{"formula": "Rh(111) deposited on SrO(001)", "xc": "r2SCAN+rVV10", "remark": "this method failed a lab check: a work of adhesion's change between two substrates", "work of separation [J/m²]": 1.07, "work of adhesion (at most twice the metal's surface energy) [J/m²]": 1.07, "contact angle [degrees]": 127}
{"formula": "Ir(100) on top of InAs(100)", "xc": "r2SCAN+rVV10", "remark": "this method failed a lab check: work of separation", "work of separation [J/m²]": 3.80}
{"formula": "PrCd(110) on top of TaB2(10-11)", "xc": "r2SCAN+rVV10", "work of separation [J/m²]": 2.45, "shortest distance across [Å]": 2.48, "contact potential [eV]": -1.31}
{"formula": "Bi(0001) on CoSi2(110) (fluorite structure)", "xc": "r2SCAN+rVV10", "work of separation [J/m²]": 1.11, "work of adhesion (at most twice the metal's surface energy) [J/m²]": 0.62, "contact angle [degrees]": 0, "spacing [Å]": 2.36}
{"formula": "TbAs(100) on top of Al5C3N(0001)", "xc": "r2SCAN+rVV10", "remark": "this method failed a lab check: work of separation", "work of separation [J/m²]": 0.84}
{"formula": "Th(111) on top of NiSi(111), coincidence cell 2", "xc": "r2SCAN+rVV10", "work of separation [J/m²]": 3.68, "shortest distance across [Å]": 2.63, "contact potential [eV]": -0.810}
{"formula": "TmIn3(100) on top of ScB2(10-11)", "xc": "r2SCAN+rVV10", "work of separation [J/m²]": 2.32, "shortest distance across [Å]": 2.53, "contact potential [eV]": -0.17}
{"formula": "Fm-3m HfO2(111) on P4/nmm BaZrN2(001)", "xc": "r2SCAN+rVV10", "work of separation [J/m²]": 0.93, "shortest distance across [Å]": 2.03, "interface dipole [eV]": 2.51}
{"formula": "I4/m Nb5Te4(110) on Fm-3m TiN(100)", "xc": "r2SCAN+rVV10", "work of separation [J/m²]": 0.764, "shortest distance across [Å]": 2.91, "contact potential [eV]": 1.07}
{"formula": "Pm-3m ScF3(110) on P4/nmm LaCuOS(102)", "xc": "r2SCAN+rVV10", "work of separation [J/m²]": 1.05, "shortest distance across [Å]": 1.99, "interface dipole [eV]": 2.68}
{"formula": "AlGaN2(100) [wurtzite (11-20)] on top of CaF2(110), coincidence cell 2", "xc": "r2SCAN+rVV10", "work of separation [J/m²]": 1.60, "shortest distance across [Å]": 1.83, "interface dipole [eV]": 2.69}
{"formula": "rhombohedral GeTe(11-20) on top of CuGaS2(110), coincidence cell 2", "xc": "r2SCAN+rVV10", "work of separation [J/m²]": 0.406, "shortest distance across [Å]": 2.50, "interface dipole [eV]": -0.498}
{"formula": "SrSe(100) on top of hexagonal BN(0001)", "xc": "r2SCAN+rVV10", "work of separation [J/m²]": 0.323, "shortest distance across [Å]": 3.48, "interface dipole [eV]": 0.345}
{"formula": "Ti3B4(001) on top of RbLaO2(0001)", "xc": "r2SCAN+rVV10", "remark": "this method failed a lab check: work of separation", "work of separation [J/m²]": 0.237}
{"formula": "ZnAs(100) on top of YNbO4(010)", "xc": "r2SCAN+rVV10", "work of separation [J/m²]": 0.554, "shortest distance across [Å]": 2.15, "interface dipole [eV]": 0.577}
{"formula": "C2/c Cu6Sn5(001) on F-43m ZrCoBi(110)", "xc": "r2SCAN+rVV10", "remark": "this method failed a lab check: work of separation", "work of separation [J/m²]": 2.05}
{"formula": "Co2Si(001) on top of B6As(10-11)", "xc": "r2SCAN+rVV10", "remark": "this method failed a lab check: work of separation", "work of separation [J/m²]": 3.01}
{"formula": "SnF4(001) on top of CaHI(001)", "xc": "r2SCAN+rVV10", "work of separation [J/m²]": 0.278, "shortest distance across [Å]": 3.18, "interface dipole [eV]": 0.402}
{"formula": "SrAu2O4(110) on top of GaAs(110)", "xc": "r2SCAN+rVV10", "work of separation [J/m²]": 2.00, "shortest distance across [Å]": 1.80, "interface dipole [eV]": 0.128}
{"formula": "YbPd(111) on top of hexagonal CdS(0001)A", "xc": "r2SCAN+rVV10", "remark": "this method failed a lab check: work of separation", "work of separation [J/m²]": 1.94}
{"formula": "LiTaO3(11-20) on top of ZrSe3(001)", "xc": "r2SCAN+rVV10", "work of separation [J/m²]": 0.316, "shortest distance across [Å]": 2.98, "interface dipole [eV]": 0.687}
{"formula": "CoSn2(101) on top of MgAl2C2(10-11), coincidence cell 2", "xc": "r2SCAN+rVV10", "remark": "this method failed a lab check: work of separation", "work of separation [J/m²]": 0.893}
{"formula": "TmIn3(110) on top of AgAlSe2(101)", "xc": "r2SCAN+rVV10", "remark": "this method failed a lab check: work of separation", "work of separation [J/m²]": 1.47}
{"formula": "ZnGeAs2(110) on top of GaAs(110)", "xc": "r2SCAN+rVV10", "work of separation [J/m²]": 1.67, "shortest distance across [Å]": 2.42, "interface dipole [eV]": 0.0766}
{"formula": "MnPt(110) on top of PtS(100)", "xc": "r2SCAN+rVV10", "remark": "this method failed a lab check: work of separation", "work of separation [J/m²]": 2.46}
{"formula": "AlN(11-20) on top of CdP2(100)", "xc": "r2SCAN+rVV10", "work of separation [J/m²]": 0.961, "shortest distance across [Å]": 2.35, "interface dipole [eV]": 0.223}
{"formula": "Ti5Al2C3(0001) on top of TaSi2(0001)", "xc": "r2SCAN+rVV10", "work of separation [J/m²]": 4.70, "shortest distance across [Å]": 2.51, "contact potential [eV]": 0.42}
{"formula": "P63/mmc YCuO2(10-10) on R-3m NaYS2(0001)", "xc": "r2SCAN+rVV10", "work of separation [J/m²]": 0.388, "shortest distance across [Å]": 2.20, "interface dipole [eV]": 1.05}
{"formula": "SrCl2(111) on top of hexagonal CdSe(10-10)", "xc": "r2SCAN+rVV10", "work of separation [J/m²]": 0.28, "shortest distance across [Å]": 2.72, "interface dipole [eV]": -0.40}
{"formula": "BaMg2Sb2(10-11) on top of Ca4P2O(110)", "xc": "r2SCAN+rVV10", "work of separation [J/m²]": 0.81, "shortest distance across [Å]": 2.02, "interface dipole [eV]": 1.77}
{"formula": "Sb2Se3(100) on top of AlInN2(100) [wurtzite (11-20)]", "xc": "r2SCAN+rVV10", "work of separation [J/m²]": 1.01, "shortest distance across [Å]": 2.14, "interface dipole [eV]": 0.160}
{"formula": "P-4m2 AlGaAs2(100) [zincblende (110)] on I-42d CuInSe2(110)", "xc": "r2SCAN+rVV10", "work of separation [J/m²]": 1.52, "shortest distance across [Å]": 2.35, "interface dipole [eV]": -0.00429}